Compound; Symmetry; Case; Method; ΔH_f [eV atom⁻¹]
LiNbOsSn; F-43m; -; MACE-MPA-0+D3(BJ) (machine-learned potential); -0.33
TeS₂; P3̄m1; -; HSE06+D3(BJ); 0.04
clinopyroxene ScNaGe₂O₆; -; -; DFT (r2SCAN); -2.43
Ag2CdTiS2Te2; Fmm2; -; rev-vdW-DF2; -0.49
Pd₃HgO₆; Cmmm; -; DFT (r2SCAN); -0.55
PaIn₃Pb₂Se₆; C2/m; -; r²SCAN+rVV10; -0.81
Ag₃RbTeSe; C2/m; -; r²SCAN+rVV10; -0.46
Ta2Rh2Cu2Ni3Pt3; R3m; 1 + 1 superlattice; DFT (r2SCAN); -0.16
Ta₃Te₂; P4/nmm; -; r²SCAN+rVV10; -0.21
Ru₅Sc₂GeB₂; P4/mbm; -; DFT (r2SCAN); -0.64
AlLu; Pbcm; -; DFT (r2SCAN); -0.45
PrPd2As2; I4/mmm; -; DFT (r2SCAN); -0.94
V₃TaHf₂O₁₄; R3̄; -; r²SCAN+U; -2.92
OsMnBaO₆; P312; -; DFT (r2SCAN); -1.93
BaMg2P2; Fddd; -; r²SCAN+rVV10; -1.08
CaHf2WO8; Cmmm; -; DFT (r2SCAN); -3.22
PtRhLaP; P4/nmm; -; DFT (r2SCAN); -1.16
OsFrF₆; R3̄m; -; r²SCAN+D3(BJ)-ATM; -2.41
In₃B₂NAs₄; R3m; -; MACE-MPA-0 (machine-learned potential); 0.24
HfNiAl; P-62m; -; DFT (r2SCAN); -0.67
HfZrTiVTe8; Cm; -; r²SCAN+D3(BJ); -0.81
Li8GeO6; P63cm; -; DFT (r2SCAN); -2.08
Na₅PS₄F₂; Amm2; -; r²SCAN+rVV10; -1.65
HfMoSi; Pnma; -; SevenNet-l3i5 (machine-learned potential); -0.73